Computed values

We ran r2SCAN on the holmium copper germanide Ho3Cu4Ge4 (Immm, #71) and found that its r2SCAN plasma frequency is 3.26 eV, its r2SCAN resistivity of a square wire of width 8 nm at 300 K is 31.2 μΩ cm, its phonon-limited resistivity at 77 K from the Ziman formula (r2SCAN) is 3.51 μΩ cm, its Drude momentum relaxation time at T = 300 K calculated with r²SCAN is 22.7 fs, its phonon-limited (1/ρ)(dρ/dT) at T = 300 K from r2SCAN is 0.356 % per K and its resistivity anisotropy ρ_max/ρ_min is 2.43.
We ran the bands' velocities (r2SCAN, with PBEsol's spin-orbit correction) on the Ba-Pt-Zn compound BaPtZn2 (Cmcm, #63) and found that its r2SCAN plasma frequency is 3.83 eV.
When Mg5Pd5Sb (P3m1) (spin-orbit: if heavy) is calculated with the bands' velocities (r2SCAN, with PBEsol's spin-orbit correction), the r2SCAN plasma frequency is 4.70 eV.